Computed values

(100)-oriented CaCoMnGe$_2$ surface [I$\bar{4}$m2], 5.9 Å thick film
functional: DFT (LDA)
remark: doubtful
spin polarisation near the Fermi level: -21.95 %

V$_2$Ti$_4$C$_3$N$_3$ [P3m1]
functional: DFT (r2SCAN)
spin polarisation near the Fermi level: 23.73 %
shear modulus (Hill average): 129.1 GPa
Young's modulus (Hill average): 333.0 GPa
elastic constant C11: 493.2 GPa
elastic constant C12: 154.2 GPa
elastic constant C13: 105.3 GPa

HFeOSe [Pm], -2% equibiaxial strain in (010)
functional: DFT (PBEsol)
remark: doubtful
spin polarisation near the Fermi level: -18.75 %

VRuIr$_2$O$_8$ [Immm]
functional: MN15-L
spin polarisation near the Fermi level: 24.28 %
largest spin moment on one atom: 1.229 μB

(10$\bar{1}$0)-oriented ScCo$_2$ surface [P6$_3$/mmc], 4.1 Å thick film
functional: HSE03
spin polarisation near the Fermi level: 24.30 %
largest spin moment on one atom: 1.973 μB

PdRuF6 [R-3]
functional: DFT (PBEsol)
remark: doubtful: a missing or small moment may come from starting with too little spin, or none
spin polarisation near the Fermi level: 14.68 %

HfVNi$_2$Ge$_4$ [P4mm], fixed HfTiNi$_2$Ge$_4$ cell
functional: DFT (r2SCAN)
spin polarisation near the Fermi level: -23.81 %
largest spin moment on one atom: 1.241 μB